We ran r2SCAN on MgHfZr2 [R-3m] and found that its total DOS at the Fermi energy calculated with SOC is 1.05 per eV per atom and its SOC-corrected cohesive energy is 4.67 eV per atom.

We ran r2SCAN on Cr1 Mn1 Si2 [P21, #4] and found that its elastic constant C11 is 395 GPa, its elastic constant C12 is 104 GPa, its elastic constant C13 is 99.9 GPa, its elastic constant C22 is 381 GPa, its elastic constant C23 is 102 GPa and its elastic constant C33 is 394 GPa.